YCo₂Ag (P4/mmm, no. 123) was studied in SCAN+rVV10 (remark: doubtful: it relaxed to a cell whose proportions differ from the given one's by over 8%), where its cell volume V equals 66.82 Å³ and its number of formula units Z equals 1.
Zr₅RhSb₃ (P6₃/mcm, no. 193) was studied in r²SCAN, where its cell volume V equals 381.2 Å³ and its number of formula units Z equals 2.
Ti₂InAl (P4/mmm, no. 123) was studied in DFT-LDA, where its cell volume V equals 66.19 Å³ and its number of atoms in the cell equals 4.
Within r²SCAN+U, BaMgVF6 (Cccm) is found to have a cell volume V of 528.1 Å³ and a number of formula units Z of 4.
Within r²SCAN, tungsten(V) oxide (W₂O₅) (Cmmm, no. 65) is found to have a cell volume V (Z = 2) of 184.5 Å³.
Within mBEEF, MgIrLi2 (F-43m) is found to have a cell volume V (16 atoms) of 227.1 Å³.
In₂Ga₄Te₃S₃ (Cm, no. 8) was studied in HSE06+D3, where its cell volume V (24 atoms) equals 663.6 Å³.
α-SnS (Pnma) was studied in DFT-LDA, where its cell volume V equals 181.6 Å³ and its number of formula units Z equals 4.
Within r²SCAN+rVV10+SOC, C₄H₆N₂S₂Pb (Pmmn, no. 59) is found to have a cell volume V (Z = 2) of 418.1 Å³ and a volume per atom of 13.94 Å³.
Within r²SCAN, TiPd₅Zn₄ (P4/mmm, no. 123) is found to have a cell volume V (10 atoms) of 142.3 Å³.
GaAl₇Sb₈ (Pmm2, no. 25) was studied in HSE, where its cell volume V equals 469.2 Å³ and its number of formula units Z equals 1.
TlGa₃Al₂P₆ (P3m1, no. 156) was studied in HSE, where its cell volume V equals 256.7 Å³ and its number of atoms in the cell equals 12.
CaZnPBr (R3̄m, no. 166) was studied in r²SCAN+rVV10, where its cell volume V (hexagonal axes) equals 562.1 Å³ and its number of atoms in the cell equals 24.
BaCa₅ZrO₈ (Immm, no. 71) was studied in MACE-MPA-0 (machine-learned potential), where its cell volume V (Z = 2) equals 481.2 Å³ and its volume per atom equals 16.04 Å³.
Within r²SCAN, Y₃Ni₃Mg₂N₂ (R3̄m, no. 166) is found to have a cell volume V (hexagonal axes, 60 atoms) of 1006 Å³.
AuScZn₂ (Fm3̄m, no. 225) was studied in r²SCAN, where its cell volume V (16 atoms) equals 258.6 Å³.
Within GGA-PBEsol, AuAgIn (P6₃/mmc, no. 194) is found to have a cell volume V of 110.3 Å³, a number of atoms in the cell of 6 and a volume per atom of 18.38 Å³.
Na2Fe2OS2 (I4/mmm) was studied in r²SCAN, where its cell volume V equals 225.1 Å³, its number of atoms in the cell equals 14 and its volume per atom equals 16.08 Å³.
CsRbPtH₄ (I4̄m2, no. 119) was studied in HSE, where its cell volume V (Z = 2) equals 324.6 Å³.
Within SevenNet-0 (machine-learned potential), Ru₂Ni₄AlGe₅ (I4/mmm, no. 139) is found to have a cell volume V (Z = 2) of 323.1 Å³.
Be₂BPN₄ (Pmn2₁, no. 31) was studied in HSE, where its cell volume V (Z = 2) equals 114.4 Å³.
BaCaC₂O₆ (P2₁/m, no. 11) was studied in HSE, where its cell volume V equals 270.9 Å³ and its number of atoms in the cell equals 20.
CoNi₄Al₅ (P4/mmm, no. 123) was studied in EAM (force field), where its cell volume V (Z = 1) equals 132.7 Å³.
zinc orthosilicate (Zn₂SiO₄) (Cmc2₁, no. 36) was studied in HSE, where its cell volume V (Z = 4) equals 250.9 Å³ and its volume per atom equals 8.962 Å³.